{"compound": "4H-SiC", "space_group": "P63mc", "system": "Ba on C's site, site 2b at 1/3 2/3 0.44", "method": "DD-RSH-CAM", "remark": "further charges may be stable", "(+/0) donor level above the valence band [eV]": 2.19, "donor ionization energy (+/0) [eV]": 1.17, "acceptor ionization energy (0/-) [eV]": 2.53, "(0/-) acceptor level below the conduction band [eV]": 0.82, "(-/2-) double acceptor level above the valence band [eV]": 2.80, "(-/2-) double acceptor level below the conduction band [eV]": 0.55}
{"compound": "KCaF3", "space_group": "Pnma", "system": "interstitial F", "method": "DD-RSH-CAM", "(+/0) donor level above the valence band [eV]": 2.64, "donor ionization energy (+/0) [eV]": 10.68, "acceptor ionization energy (0/-) [eV]": 5.44, "(0/-) acceptor level below the conduction band [eV]": 7.88}
{"compound": "CaTe₃O₈", "space_group": "C2/c", "system": "sulfur-on-oxygen substitution (S_O), 8f site, fractional coordinates 0.1, 0.24, 0.12", "method": "HSE06", "(4+/0) transition level above the valence band [eV]": 1.54, "(4+/0) transition level below the conduction band [eV]": 2.15}
{"compound": "pyrochlore Sc₂Si₂O₇", "system": "vacancy on the scandium sublattice (V_Sc)", "method": "HSE06", "(2-/3-) triple acceptor level above the valence band [eV]": 1.02, "(2-/3-) triple acceptor level below the conduction band [eV]": 4.65}